First-principles data

Compound  Space group  Theory  Result
YCuTeS  P21/c  r2SCAN  distance between the nearest copper and sulfur atoms 2.28 Å; distance between the nearest copper and tellurium atoms 2.59 Å; distance between the nearest yttrium and sulfur atoms 2.78 Å
ordered SnSe0.5S1.5  R-3m  r2SCAN+rVV10  distance between the nearest tin and sulfur atoms 2.58 Å; distance between the nearest tin and selenium atoms 2.68 Å
HfGeSi  Cmcm  r2SCAN  minimum Ge–Ge interatomic distance 2.56 Å; minimum Si–Si interatomic distance 2.62 Å; distance between the nearest hafnium and germanium atoms 2.72 Å
CaPo4Y2  P2/m  r2SCAN+rVV10  distance between the nearest yttrium and polonium atoms 3.10 Å; distance between the nearest calcium and polonium atoms 3.17 Å
MgRh4Sn6  I-42m  r2SCAN  distance between the nearest rhodium and tin atoms 2.58 Å; distance between the nearest magnesium and rhodium atoms 3.13 Å
AlF6LiNa2  P2_1/c  r2SCAN  distance between the nearest aluminum and fluorine atoms 1.81 Å; distance between the nearest lithium and fluorine atoms 2.00 Å; distance between the nearest sodium and fluorine atoms 2.28 Å
LaInTe2  R-3m  r2SCAN+rVV10  distance between the nearest lanthanum and tellurium atoms 3.23 Å; distance between the nearest indium and tellurium atoms 3.41 Å
CuPRb2  Cmcm  r2SCAN+rVV10  distance between the nearest copper and phosphorus atoms 2.22 Å; minimum Rb–Rb interatomic distance 3.45 Å